Simulation summary

According to GGA-PBEsol, Fe3CoPtNi in P4mm has a cell volume of 70.63 Å³, a number of formula units Z of 1 and a volume per atom of 11.77 Å³. According to GGA-PBEsol, hexagonal Rb2Zn2PAs in P-6m2 has a cell volume of 159.9 Å³, a number of formula units Z of 1 and a volume per atom of 26.64 Å³. According to r²SCAN, stannite CZSiS in I-42m has a cell volume of 286.2 Å³, a number of formula units Z of 2 and a volume per atom of 17.89 Å³. According to PET-OMat-S (machine-learned potential), tetragonal PtPd2Al in P4/mmm has a cell volume of 59.62 Å³ and a number of atoms in the cell of 4.